Simulation summary

compound & space group & functional & result \\
\hline
PtF$_{4}$ & P2/c & r2SCAN+rVV10 & vibrational free energy at 50 K 59 meV/atom; vibrational free energy at 100 K 56 meV/atom; vibrational free energy at 200 K 43 meV/atom; vibrational free energy at 298 K 21 meV/atom; vibrational free energy at 600 K -81 meV/atom; vibrational free energy at 1000 K -272 meV/atom \\
HgZnTe2 & P-4m2 & HSE06 with spin–orbit coupling & intrinsic Seebeck coefficient at 600 K with DOS scattering -575 uV/K; intrinsic Seebeck coefficient at 900 K with DOS scattering -383 uV/K \\
SO$_{2}$ & Fdd2 & DD-r2SCANH & computed minimum direct band gap 7.381 eV \\
Ca2OTe & P4/nmm & r2SCAN+D4 & total (electronic + ionic) dielectric constant 13.0 \\